| compound | space group | system | method | binding energy of one added H atom [eV] | volume that one added H atom takes up [Å³] | change of the cell's net moment with one H atom added [μB] |
|---|---|---|---|---|---|---|
| B₂AsP | P4̄m2, tetragonal | Hᵢ | r2SCAN+rVV10 | -2.20 | 8.0 | 1 |
| ZrNiB₂ | Cmcm, orthorhombic | Hᵢ | r²SCAN | -0.91 | 2.0 | 0.00 |